First-principles data

crystal & space group & functional & remark & Wulff area fraction of the main facet family [%] \\
\hline
BiSc5Te4 & Immm & DFT (r2SCAN) & 95% if the elements aren't told apart & 63 \\